Simulation summary

Pb$_4$CdSe$_2$Te$_3$ [R3m, No. 160]
functional: rev-vdW-DF2
effective mass of electrons: 0.17 m₀

La4Si2O7S3 [I41/amd], La vacancy, site 16h at 0 0.01 0.34
functional: r²SCAN with HSE06 band edges
unpaired electron count at charge +2: 1
unpaired electron count at charge +1: 0.00
unpaired electron count at charge -2: 1
unpaired electron count at charge -3: 0.00

CoSn$_2$/c-BN(110) Schottky contact
functional: r²SCAN with HSE06 band edges
remark: this method failed its lab check
n-type Schottky barrier: 2.22 eV
p-type Schottky barrier: 3.57 eV

(001)-oriented PbYBiZrO$_6$ surface [P1, No. 1]
functional: r²SCAN+rVV10
surface energy: 0.19 J/m²

Ni3Ta on amorphous SiO2
functional: r²SCAN with HSE06 band edges
remark: a learned potential made the glass; doubtful
p-type Schottky barrier: 4.911 eV

CaCrO3 [Pnma]
functional: r²SCAN+U
shear modulus: 108 GPa
Young's modulus (Y): 274 GPa
Poisson ratio (ν): 0.26
density: 4.44 g/cm³
bulk modulus of elasticity: 194 GPa
A^U: 0.08
expt.: bulk modulus 189 GPa (perovskite, 298 K, high-pressure x-ray diffraction)

Nb3Mo3AlSn [R3], (21-31) surface
functional: r²SCAN+rVV10
surface energy: 2.76 J/m²

C$_{24}$H$_{20}$N$_2$O$_6$ [P-1, No. 2]
functional: r²SCAN+rVV10
EFG tensor eigenvalue V$_{zz}$ for N: -7.74 ×10²¹ V/m²
asymmetry parameter of the electric field gradient at N: 0.23
abs(C$_Q$) for N: 3.82 MHz
highest zero-field quadrupole resonance frequency of the N nuclei: 3.08 MHz